Simulation summary

PBEsol run on BaCu2Se2 [Pnma], +3% biaxial strain in the (001) plane, other dimensions held finished: me* = 0.11 m₀
r²SCAN run on V2Cr3Si3 [Ibam] finished: logarithmic derivative of the magnetic moment with respect to volume = 3.96, bulk modulus (K) = 121 GPa
HSE06 run on Y6PdSe2S3 [C2/m] finished: computed band gap = 0.0 eV
r²SCAN run on Sr3Zn4Sn2 [C2/m] finished: C11 = 75.4 GPa, C12 = 26.3 GPa, C13 = 20.6 GPa, C22 = 103 GPa, C23 = 21.2 GPa, C33 = 81.9 GPa
r²SCAN run on YRh3Si7 [R-3c] finished: ħω_p (intraband, unscreened) = 1.58 eV, minimum unscreened ħω_p over polarizations = 1.02 eV, lowest plasmon energy = 19.30 eV, interband transition threshold = 0.32 eV, solar absorptance at zero transmittance = 50 %, T_lum (film thickness 10 nm) = 21 %
r2SCAN+rVV10 run on melt-quenched amorphous (SnO2)0.684(Ga2O3)0.263(Al2O3)0.053 (remark: a learned potential made the glass) finished: density = 5.955 g cm⁻³, elastic modulus = 134.353 GPa, average cation CN = 5.332, mean bond length ⟨d⟩ = 1.992 Å, E_form = -1.944 eV atom⁻¹
r2SCAN+rVV10 run on botallackite (tribasic copper chloride) finished: net magnetization = 0.0 μB per atom
r²SCAN run on 2H-LiTaSe2 [P63/mmc] finished: atomic volume = 18 Å³ per atom
r²SCAN run on ScPd5Ge [P4/mmm] finished: ħω_p (intraband, unscreened) = 3.88 eV, minimum unscreened ħω_p over polarizations = 3.72 eV, interband transition threshold = 0.46 eV, solar absorptance at zero transmittance = 44 %, T_lum (film thickness 10 nm) = 14 %, width of the hyperbolic region = 0.00 eV
r2SCAN+U+rVV10 run on MnVI6 [C2/m] finished: average Bader volume of Mn = 12.6 Å³, average Bader volume of V = 11.4 Å³, average Bader volume of I = 43.2 Å³
r²SCAN run on Ca2Pd3Ga4 [Cmce] finished: L* (CIELAB colour) = 84, a* = 1, CIE 1976 b* coordinate = 9, CIELAB chroma C* = 9
r2SCAN + SOC run on Cu2ZrSeS2 [C2/m], positive charge carriers (holes) (remark: The undoped crystal's own electrons and holes change the coefficient by 10 μV/K or more up to 10¹⁸ per cm³ at 600 K and up to 10¹⁹ at 900 K, and the second set's often at heavier doping and lower temperature too. Those values hang on the gap, and on giving electrons and holes the same relaxation time. r2SCAN usually makes a gap too narrow. HSE06 gives these bands a gap of 1.23 eV) finished: maximum power factor divided by relaxation time at 600 K = 22 ×10¹⁰ W/(m K² s), maximum power factor divided by relaxation time at 900 K = 36 ×10¹⁰ W/(m K² s)